Calculated properties

Calculations on Hf2Zr2O [P4/mmm] with GGA-PBEsol yield a unit cell volume of 89.55 Å³ and a number of formula units Z of 1.

Calculations on ScVMo2 [P2/m] with r2SCAN meta-GGA yield a unit cell volume of 64.37 Å³, a number of formula units Z of 1 and a volume per atom of 16.09 Å³.